DFT results

- MoAl2 [P4/mmm]: r2SCAN cell volume V 56.88 Å³, number of atoms in the cell 3
- Fe5CuSe6 [R-3]: MACE-MPA-0 (machine-learned potential) cell volume V (hexagonal axes) 583.8 Å³, number of atoms in the cell 36
- Sc3CuO [Cmcm]: MACE-MPA-0 (machine-learned potential) cell volume V 324.5 Å³, number of atoms in the cell 20
- CaO3 [Aea2]: MACE-MPA-0 (machine-learned potential) cell volume V (16 atoms) 200.6 Å³
- CdGeN2 (cadmium germanium nitride) [Pca21]: r2SCAN cell volume V 418.6 Å³, number of atoms in the cell 32
- MgGe2O5 [Cmcm]: SevenNet-l3i5 (machine-learned potential) cell volume V 354.0 Å³, number of formula units Z 4
- Pb10Hf3Sn7O30 [R3]: r2SCAN+rVV10 cell volume V (hexagonal axes) 2043 Å³, number of formula units Z 3
- TaNbMn [Ima2]: MACE-MPA-0 (machine-learned potential) cell volume V 194.2 Å³, number of formula units Z 4
- TiRu2Pt2Al3 [P4mm]: MACE-MPA-0 (machine-learned potential) cell volume V 114.0 Å³, number of formula units Z 1
- Ti4CoIr3Sb4 [P-43m]: MACE-MPA-0 (machine-learned potential) cell volume V (Z = 1) 227.6 Å³, volume per atom 18.97 Å³
- rock-salt InN [Fm-3m]: PBE cell volume V 103.3 Å³, number of formula units Z 4
- Zr2S3Se [P3m1]: rev-vdW-DF2 cell volume V 140.6 Å³, number of formula units Z 1
- Re6Fe6AlGa3 [Fmm2]: PET-OMat-S (machine-learned potential) cell volume V 867.8 Å³, number of formula units Z 4
- Sn6SiGe3 [Imm2]: PBEsol cell volume V 589.1 Å³, number of formula units Z 2
- In4NPSb2 [R3m]: PBEsol cell volume V (hexagonal axes, 24 atoms) 646.7 Å³
- TaWSe4 [C2/m]: PBE+D3(BJ) cell volume V (24 atoms) 492.8 Å³, volume per atom 20.53 Å³